Simulation summary

With DFT (PBEsol), we obtain for infinite-layer SrNiO2 an elastic stiffness coefficient c12 of 137.4 GPa, an elastic stiffness coefficient c13 of 63.37 GPa, an elastic stiffness coefficient c33 of 179.6 GPa, an elastic stiffness coefficient c44 of 65.06 GPa, a highest spin moment of any atom of 0.444 Bohr magnetons and a ν_VRH of 0.264.
With DFT (r2SCAN), we obtain for TiPdCuSn (space group F-43m) an interband ε_2 at 3 eV of 22 and an interband ε_2 at 5 eV of 11.
With r²SCAN+rVV10, we obtain for SrNi2As2 (space group I4/mmm) a shear modulus G of 32 GPa and an E-modulus of 82 GPa.
With r²SCAN+rVV10, we obtain for K6O2IBr (space group P4/mmm) a NN K–O separation of 2.60 Å, a NN K–Br separation of 3.64 Å and a NN K–I separation of 3.68 Å.
With DFT (r2SCAN), we obtain for Mg6Cu16Si7-type Hf6Ni16Ge7 (remark: metallic, and in good metals electrons carry most of the heat) a ratio of bulk modulus to shear modulus of 2.07, a P-wave velocity V_P of 5.45 km/s, a transverse sound velocity of 2.96 km/s, a mean sound speed of 3.30 km/s, a Debye temperature θ_D of 417 K and a minimum lattice contribution to the thermal conductivity of 1.1 W/m-K.
Calculations on the (011) Y4CN surface (space group Imma) (terminated by a half-occupied layer of C over 3 Y) with DFT (r2SCAN) yield a shift of the outer C atoms toward the vacuum, relative to the slab midplane of -0.51 Å.
With optB86b-vdW, we obtain for hexagonal CrH an elastic stiffness coefficient c33 of 481 GPa, an elastic stiffness coefficient c44 of 194 GPa and an elastic stiffness coefficient c66 of 135 GPa.
With HSE12s, we obtain for the (100) Ru2CuAl3 surface (space group Pmma) (film thickness 10.4 Å) a DOS near E_F (about ±0.2 eV) of 0.356 states/eV per atom.
With DFT (r2SCAN), we obtain for the (001) SrPdAgGe2 surface (space group I-4m2) (terminated by a half-occupied layer of Sr over Ge) a vacuum work function of 2.37 eV.
Calculations on Ti2PtIn (space group P4/mmm) with DFT (r2SCAN) yield a Ti 3d orbital occupancy per atom of 2.9, a centre of gravity of the occupied Ti 3d states with respect to the Fermi energy of -1.67 eV, a Pt 5d orbital occupancy per atom of 8.9, a centre of gravity of the occupied Pt 5d states with respect to the Fermi energy of -3.66 eV, an In 5s orbital occupancy per atom of 1.2 and a centre of gravity of the occupied In 5s states with respect to the Fermi energy of -6.53 eV.
Calculations on C18H28N4O8 (space group P-1) with hybrid DFT (HSE06) yield a theoretical smallest valence-to-conduction band separation at the same k-point of 6.12 eV and a theoretical band gap with SOC of 6.06 eV.
With DFT (r2SCAN), we obtain for V4C2P (space group Cmcm) a reflectance (λ = 450 nm) of 51 %, a reflectance (λ = 550 nm) of 53 %, a reflectance (λ = 633 nm) of 57 % and a reflectance (λ = 650 nm) of 58 %.